Computed values

Ca2MgAs2 [Cmc21], interstitial H, in the growth that favours it most; r2SCAN+rVV10 with HSE06 band edges; formation energy with Fermi level in mid gap: 1.36 eV
Rb₂Bi₂(SeO₃)₃F₂ [Cm], Nd at the Bi position, at (0.12, 0, 0.52) on Wyckoff site 2a, growth optimized to form this defect; r2SCAN with HSE06 band edges (remark: further charges may be stable; Its formation energy is below zero at every Fermi level, so either the crystal takes up this defect in bulk, or a competing phase that would limit it isn't listed); formation energy with Fermi level in mid gap: -0.26 eV
zinc-blende Ge₀.₅Si₀.₅ [F4̄3m], interstitial H, at the defect's most favorable μ limit; r2SCAN with HSE06 band edges; formation energy with Fermi level in mid gap: 2.12 eV
K₂GeAs₂ [Ibam], Ni at the Ge position, at the defect's most favorable μ limit; r2SCAN+rVV10 with HSE06 band edges; formation energy with Fermi level in mid gap: 1.21 eV
Zn3WN4 [Pmn21], W on Zn's site, site 4b at 0.25 0.33 0.5, in equilibrium with the phases into which the crystal would decompose; r2SCAN with HSE06 band edges; formation energy with Fermi level in mid gap: 2.85 eV
AgZnGaS₃ [Cm], antisite Zn on the Ga sublattice, at the defect's most favorable μ limit; r2SCAN with HSE06 band edges (remark: further charges may be stable); formation energy with Fermi level in mid gap: -0.14 eV
Ca₅Ge₃O₁₁ [P1̄], Ca self-interstitial, at the defect's most favorable μ limit; r2SCAN with HSE06 band edges (remark: further charges may be stable); formation energy with Fermi level in mid gap: 2.74 eV
Ba2In5P5 [Pnma], O on P's site, site 4c at 0.38 0.25 0.51, in the growth that favours it most; r2SCAN+rVV10 with HSE06 band edges; formation energy with Fermi level in mid gap: 2.38 eV
Fe₃Al₂Si₃ [P1̄], interstitial H, at the defect's most favorable μ limit; r2SCAN with HSE06 band edges (remark: further charges may be stable); formation energy with Fermi level in mid gap: 1.45 eV
wurtzite-derived Mg₂PN₃, Li at the Mg position, at the defect's most favorable μ limit; r2SCAN with HSE06 band edges (remark: further charges may be stable); formation energy with Fermi level in mid gap: -0.09 eV
BaNbSbO₆ [P3̄1c], N at the O position, at the defect's most favorable μ limit; r2SCAN with HSE06 band edges; formation energy with Fermi level in mid gap: 3.82 eV
CaFe2O4-type SrY₂O₄, Y self-interstitial, at the defect's most favorable μ limit; r2SCAN with HSE06 band edges (remark: further charges may be stable); formation energy with Fermi level in mid gap: 1.90 eV
27R-SiC [R3m], As at the Si position, at (0, 0, 0.3) on Wyckoff site 3a, growth optimized to form this defect; r2SCAN with HSE06 band edges; formation energy with Fermi level in mid gap: 1.58 eV
ordered CdTe₀.₈₇₅Se₀.₁₂₅ [F4̄3m], Te self-interstitial, at the defect's most favorable μ limit; r2SCAN+rVV10 with HSE06 band edges; formation energy with Fermi level in mid gap: 1.53 eV
rutile TiO2 [P42/mnm], interstitial O, in the growth that favours it most; r2SCAN with HSE06 band edges (remark: further charges may be stable); formation energy with Fermi level in mid gap: 3.24 eV
AgMg₂InTe₄ [I4̄2m], antisite Mg on the In sublattice, at the defect's most favorable μ limit; r2SCAN+rVV10 with HSE06 band edges; formation energy with Fermi level in mid gap: 0.26 eV
SrMgP3O2N5 [P21/c], La on Sr's site, in the growth that favours it most; r2SCAN with HSE06 band edges (remark: further charges may be stable); formation energy with Fermi level in mid gap: 0.35 eV
La₄Al₂O₉ [P2₁/c], antisite Al on the La sublattice, 4e (0.47, 0.58, 0.19), under optimal growth conditions for forming this defect; r2SCAN with HSE06 band edges (remark: further charges may be stable); formation energy with Fermi level in mid gap: 3.06 eV
In3GaO6 [R-3], N on O's site, site 18f at 0.02 0.2 0.4, in the growth that favours it most; r2SCAN with HSE06 band edges (remark: further charges may be stable); formation energy with Fermi level in mid gap: 2.92 eV
ZnGa₂O₄ [Imma], N at the O position, Wyckoff 8i, x = 0.24, y = 0.25, z = 1.0, growth conditions giving the defect its lowest formation energy; r2SCAN with HSE06 band edges; formation energy with Fermi level in mid gap: 2.27 eV
Ba₂GeP₂ [P2₁/c], O at the P position, 4e (0.24, 0.6, 0.66), under optimal growth conditions for forming this defect; r2SCAN+rVV10 with HSE06 band edges; formation energy with Fermi level in mid gap: 1.55 eV
Cu₂GeS₃ [Imm2], antisite Ge on the S sublattice, 2b position, fractional coordinates 0, 0.5, 0.26, optimal growth conditions for forming the defect; r2SCAN with HSE06 band edges (remark: further charges may be stable); formation energy with Fermi level in mid gap: 0.75 eV
cubic ZnIn2S4 [Fd-3m], N on S's site, in the growth that favours it most; r2SCAN with HSE06 band edges; formation energy with Fermi level in mid gap: 2.88 eV
Se₂S [C2], interstitial H, at the defect's most favorable μ limit; r2SCAN+rVV10 with HSE06 band edges; formation energy with Fermi level in mid gap: 1.38 eV
ordered ZnSiSb₀.₅As₁.₅ [C2], C at the Sb position, at the defect's most favorable μ limit; r2SCAN with HSE06 band edges; formation energy with Fermi level in mid gap: 1.86 eV
Ba4O3 [P-43m], C on O's site, in the growth that favours it most; r2SCAN+rVV10 with HSE06 band edges; formation energy with Fermi level in mid gap: 2.26 eV
AgCuIn₂S₄ [I4̄2m], Cu-site vacancy, at the defect's most favorable μ limit; r2SCAN with HSE06 band edges; formation energy with Fermi level in mid gap: 0.47 eV
LiZn(CO3)(OH) [Pmn21], interstitial O, in the growth that favours it most; r2SCAN with HSE06 band edges; formation energy with Fermi level in mid gap: 2.58 eV
inverse spinel Zn₂SnO₄ [Imma], interstitial H, at the defect's most favorable μ limit; r2SCAN with HSE06 band edges; formation energy with Fermi level in mid gap: 0.03 eV
Ga₄GeSb₂Te [I4̄2m], Mg at the Ga position, at the defect's most favorable μ limit; r2SCAN+rVV10 with HSE06 band edges; formation energy with Fermi level in mid gap: 1.11 eV
Bi₃ScO₆ [R3̄], Bi-site vacancy, at the defect's most favorable μ limit; r2SCAN with HSE06 band edges; formation energy with Fermi level in mid gap: 0.47 eV
KTlO₂ [R3̄m], O-site vacancy, at the defect's most favorable μ limit; r2SCAN with HSE06 band edges; formation energy with Fermi level in mid gap: -0.28 eV